First-principles data

CaCTeO5 (Pbca) by r2SCAN shifted to the HSE06 gap => onset of direct absorption at 1 per μm 5.54 eV, calculated onset above band gap 0.06 eV, onset of direct absorption at 10 per μm 5.85 eV, direct absorption at 589 nm 0.00 per μm, efficiency of an ideal solar cell 0.5 μm thick by direct absorption 0.0 %
Ca2(CN2)I2 (C2/m) by r2SCAN+rVV10 shifted to the HSE06 gap => onset of direct absorption at 1 per μm 5.10 eV, calculated onset above band gap 0.16 eV, onset of direct absorption at 10 per μm 5.65 eV, direct absorption at 589 nm 0.00 per μm, efficiency of an ideal solar cell 0.5 μm thick by direct absorption 0.0 %
Sr2SiS8O28 (P21/c) by r2SCAN shifted to the HSE06 gap => onset of direct absorption at 1 per μm 8.42 eV, calculated onset above band gap 1.22 eV, onset of direct absorption at 10 per μm 8.97 eV, direct absorption at 589 nm 0.00 per μm, efficiency of an ideal solar cell 0.5 μm thick by direct absorption 0.0 %
La2Be2GeO7 (P-421m) by r2SCAN shifted to the HSE06 gap => onset of direct absorption at 1 per μm 6.30 eV, calculated onset above band gap 0.34 eV, onset of direct absorption at 10 per μm 6.83 eV, direct absorption at 589 nm 0.00 per μm, efficiency of an ideal solar cell 0.5 μm thick by direct absorption 0.0 %